Sc2MgTiO (space group #123); r2SCAN; net magnetic moment 0.00 μB/atom
Kr (krypton) (space group #225), biaxially strained by +3% in the (111) plane, cell otherwise fixed; DD-RSH-CAM; calculated smallest direct gap 12.63 eV; vs expt.: unstrained Kr (solid, Fm-3m): band gap 11.6 eV (single crystal)
Cs2ZrF6 (cesium hexafluorozirconate) (space group #164), interstitial hydrogen; HSE06; transition level above valence band (+1/-1) 6.34 eV; transition level below conduction band (+1/-1) 2.87 eV
Na2CaZrO4 (space group #10); r2SCAN; electrons per atom (filled shells, Zr 4d) 1.8; band centre from the valence band top (filled shells, Zr 4d) -2.62 eV; electrons per atom (filled shells, O 2p) 5.2; band centre from the valence band top (filled shells, O 2p) -1.53 eV
KMgBiCl6 (space group P312); r2SCAN+D3(BJ)-ATM; formation energy -1.81 eV/atom
TmAgW2O8 (space group #12); r2SCAN; bulk modulus 124 GPa
non-crystalline SiO2-MgO-P2O5 (23.5 mol% MgO and 11.7 mol% P2O5, balance SiO2); r2SCAN+rVV10 (remark: a learned potential made the glass; this method failed its lab check; its conductivities tend to be low); Allen-Feldman thermal conductivity at 300 K 0.852 W/(m K); thermal diffusivity at 300 K 0.456 mm²/s
TaV2 Laves phase (space group #227); r2SCAN; lattice constant a 7.099 Å; vs expt.: a = 7.16 Å (MgCu2 type, neutron diffraction)
Ta5NbMo6 (space group #71); r2SCAN; bulk modulus 239 GPa
ScTeS (space group Cmcm); r2SCAN, intrinsic part, bands filled at 300 K; spin Hall conductivity in r2SCAN with the spin along its own flow 15 ħ/e S/cm; spin Hall conductivity in r2SCAN 17 ħ/e S/cm
Bi7SbS12 (space group #6); r2SCAN+D3(BJ); mean electron effective mass 0.50 m_e
CdGeAsP (103) (space group #24); r2SCAN; surface energy 0.70 J/m2
LaBiSc2O6 (space group Imm2); RS-DDH+SOC; calculated band gap 3.91 eV
Hf2PdGa (space group #38); r2SCAN; mean interband ε2 from 800 to 2500 nm 36
Ag2MgSnS4 (space group #82), sulfur vacancy defect, Δμ at the growth limit of lowest defect ΔHf; r2SCAN with HSE06 band edges (remark: further charges may be stable); formation energy with Fermi level in mid gap 1.65 eV
ZrTe2(0001) (P-3m1)/DyH2(111) (Fm-3m) stack; r2SCAN+rVV10; work of separation 0.95 J/m²; shortest distance across 2.81 Å; contact potential 2.16 eV
Sr2In2O5 (space group #12), fluorine-on-oxygen substitution, 2a site at x = 0, y = 0, z = 0, growth conditions giving the lowest defect formation energy; r2SCAN with HSE06 band edges; formation energy with Fermi level in mid gap -0.66 eV
Y2GeCl2 (space group #164); HSE06; calculated layer band gap 0.55 eV
MnTi2O5 (space group #15); r2SCAN+U; mean electron effective mass 2.10 m_e
YAlCO (space group R-3m), (11-20) surface, 8.6 Å film; HSE06; calculated smallest direct gap 1.638 eV
La2MoO6 (space group I41/acd), interstitial O, in the growth that favours it most; r2SCAN with HSE06 band edges; formation energy with Fermi level at valence band top (charge +1) 1.21 eV; formation energy with Fermi level at valence band top (charge 0) 2.17 eV; formation energy with Fermi level at valence band top (charge -1) 4.92 eV; formation energy with Fermi level at valence band top (charge -2) 6.55 eV
IrPtCu2 (space group #99); PBEsol; calculated band gap 0.00 eV
EuSnS2 (space group #14); r2SCAN+rVV10; energy above hull 21 meV/atom; cohesive energy 4.49 eV/atom; density 5.61 g/cm³; formation energy with spin-orbit coupling -1.480 eV/atom
P-copper(I) tetrathiomolybdate; HSE06 + SOC; undoped conductivity over relaxation time (900 K) 0.00015 ×10¹⁸ per Ω m s
Sr2GaSbSe5 (space group #36), T = 600 K; r2SCAN+rVV10; lattice thermal conductivity 0.68 W/(m K); isotopically pure lattice thermal conductivity 0.68 W/(m K); lattice thermal conductivity in 100 nm grains 0.63 W/(m K); lattice thermal diffusivity 0.44 mm²/s; isochoric heat capacity 1.53 MJ/(m³ K); heat capacity weighted anharmonic linewidth percent of frequency 7.5
KIrS2 (space group R-3m); r2SCAN; electron mass (in the ab plane) 0.37 m_e; electron mass (along c) 0.78 m_e
Cs3AuSn4 (space group #59); HSE06; calculated least direct gap 1.23 eV; calculated band gap with spin-orbit coupling 1.02 eV
AgPtRhO4 (space group #74); r2SCAN; elastic constant (C11) 211 GPa; elastic constant (C12) 126 GPa; elastic constant (C13) 147 GPa; elastic constant (C22) 243 GPa; elastic constant (C23) 151 GPa; elastic constant (C33) 202 GPa
InAl4BAs6 (space group #8); MN15; calculated smallest direct gap 2.411 eV; median energy of the optical transitions 6.627 eV
Y3CuSiSe7 (space group P63), at 300 K; r2SCAN; frequency below which heat is carried in 100 nm grains (50%) 39 cm-1; frequency below which heat is carried in 100 nm grains (90%) 127 cm-1
Al3Ag2Cu2 (space group #107), keeping the Co3Ag2Cu2 lattice; r2SCAN; density of states within about 0.2 eV of the Fermi level 0.247 states/eV per atom
ScUSe4 (space group #10); r2SCAN+rVV10; formation energy -1.55 eV/atom